Formula & Space group & System & Functional & Remark & Result \\
\hline
LaIr6Si4 & P-6m2, hexagonal & - & r²SCAN & - & reflectance dip wavelength 740 nm; reflectivity at the dip wavelength 45 % \\
Rb2NaFeH6 & P-3m1, trigonal & - & r²SCAN & - & D(E) averaged from about 0.2 eV below to about 0.2 eV above EF 0.513 states/eV per atom; spin polarization near the Fermi level -100 %; largest local magnetic moment (spin contribution) 0.948 μB \\
CaLaAgS3 & Cmcm, orthorhombic & - & r²SCAN & - & E_hull 113 meV/atom; atomization energy per atom 4.76 eV atom⁻¹; density 4.43 g/cc \\
SrPt3Ga4 & P4/mmm & - & r²SCAN & - & bulk modulus B0 110 GPa \\
Zr3AlC2 MAX phase & P63/mmc, hexagonal & electron transport & HSE06 + spin-orbit coupling & - & thermoelectric power (TEP) at 900 K with doping of 1e+21 per cubic centimetre 12 uV/K \\
Y2RuAg & Fm-3m, cubic & - & r²SCAN & - & modulus of elasticity in shear 34.9 GPa; Young modulus 93.4 GPa; Poisson coefficient 0.34; density 7.51 g/cc; bulk modulus 96.3 GPa; A^U 0.01 \\
Heusler MnCo2Ge & - & -1.5% equibiaxial strain in (001) & MS-PBEl & - & cell volume per atom 11.3 A^3/atom \\
LiCu2VSeS3 & Cm & - & LDA & - & harmonic mean of the directional hole effective masses 0.687 m_0; Hill shear modulus 13.80 GPa; E_Hill 36.13 GPa; highest Γ-point phonon frequency of the simulation cell 490.2 cm^-1; enthalpy of mixing ΔH_mix from the P-42m end members LiCu2VSe4 and LiCu2VS4 -2.767 meV/atom; Hill-averaged Poisson ratio 0.308 \\
TaNbVW & Pmmm, orthorhombic & - & r²SCAN & - & EFG tensor eigenvalue Vzz for Ta 14.6 ×10²¹ V/m²; (Vxx − Vyy)/Vzz at the Ta site 0.84; modulus of the tantalum nuclear quadrupole coupling e²Qq/h 1117 MHz; frequency of the uppermost Ta NQR line 221 MHz; EFG tensor eigenvalue Vzz for Nb -6.51 ×10²¹ V/m²; (Vxx − Vyy)/Vzz at the Nb site 0.46 \\
Y2MgGeO6 & R-3 & - & r²SCAN & - & conduction-band effective mass 1.80 m_0 \\
Ni3Pt2Au & P4/mmm, tetragonal & - & r²SCAN & - & ⟨q_Bader⟩(Ni) 0.40 e; ⟨q_Bader⟩(Pt) -0.43 e; ⟨q_Bader⟩(Au) -0.34 e \\
YTeBr & P4/nmm, tetragonal & - & vdW-DF2 & - & wavenumber of the lowest-lying optical phonon at the Brillouin zone centre (negative if imaginary) 50.64 cm^-1 \\
Ag7VF12 & R-3, rhombohedral & - & r²SCAN & - & total magnetic moment per atom 0.00 μ_B/atom \\
PrCuO2 & R-3m, rhombohedral & - & r²SCAN shifted to the HSE06 gap & - & static index of refraction (electronic only) 2.04; high-frequency dielectric constant 4.18; refractive index at a wavelength of 589 nm 2.13; zero-frequency electronic birefringence Δn(0) 0.129; birefringence value (Δn) at λ = 589 nm 0.163; Abbe number 16 \\
CsGa3S5 & P21/c, monoclinic & - & r²SCAN+rVV10 & - & EFG tensor eigenvalue Vzz for Cs 4.65 ×10²¹ V/m²; (Vxx − Vyy)/Vzz at the Cs site 0.72; modulus of the cesium nuclear quadrupole coupling e²Qq/h 0.386 MHz; frequency of the uppermost Cs NQR line 0.078 MHz \\
gallium orthoniobate & I-4, tetragonal & under uniaxial strain of +1% in the [110] direction & r²SCAN & without LO-TO splitting & highest-frequency Γ mode without LO–TO splitting 1029 cm^-1 \\